Ge4SSe2Te [Pm] by LDA → unit cell volume 176.7 Å³, number of formula units Z 1, volume per atom 22.09 Å³
CaLi [Pm-3m] by PET-OMAD-S (machine-learned potential) → cell volume V 61.00 Å³, number of atoms in the cell 2
Ag5Se [P-62m] by r²SCAN → volume of the unit cell 108.4 Å³, number of atoms in the cell 6
Ti4GaAlN2 [P-6m2] by r²SCAN → volume of the unit cell 103.8 Å³, number of formula units Z 1
ZrSn2O6 [P-31m] by LDA+U → conventional cell volume 108.7 Å³, number of formula units Z 1
wulfenite (PbMoO4) [I41/a] by r2SCAN+rVV10 → unit cell volume (24 atoms) 352.6 Å³
Au4Pb4BiSb3 [P-43m] by HSE → volume of the unit cell (12 atoms) 331.2 Å³
MgHg2ZnS4 [P3m1] by MACE-MPA-0+D3(BJ) (machine-learned potential) → unit cell volume 374.4 Å³, number of formula units Z 2, volume per atom 23.40 Å³
CuFeSeS [I212121] by r2SCAN+rVV10 → volume of the unit cell 307.4 Å³, number of atoms in the cell 16, volume per atom 19.21 Å³
WMoB4 [P-6m2] by PET-OMat-S (machine-learned potential) → cell volume 110.6 Å³, number of formula units Z 2
PbSnSTe [R3m] by optB88-vdW → volume of the conventional unit cell (hexagonal axes) 376.6 Å³, number of atoms in the cell 12
Ag2HgSnS3Se [Cm] by GGA-PBEsol → volume of the conventional unit cell 395.7 Å³, number of atoms in the cell 16